Computed values

Rh2Ir (space group Immm) by GGA-PBEsol -> lowest optical phonon at the zone centre (negative if imaginary) 145.2 cm⁻¹, mean linear thermal expansion coefficient at 300 K 6.934 10⁻⁶/K, mean Grüneisen parameter at 300 K 2.324, heat capacity at constant pressure at 300 K 73.89 J/(mol K), entropy at 298.15 K 95.79 J/(mol K)
Cu2MgSiS4 (space group I-42m) by PET-OMAD-S (machine-learned potential) -> lowest optical phonon at the zone centre (negative if imaginary) 85.85 cm⁻¹, mean linear thermal expansion coefficient at 300 K 5.526 10⁻⁶/K, mean Grüneisen parameter at 300 K 0.674, heat capacity at constant pressure at 300 K 174.56 J/(mol K), entropy at 298.15 K 221.28 J/(mol K)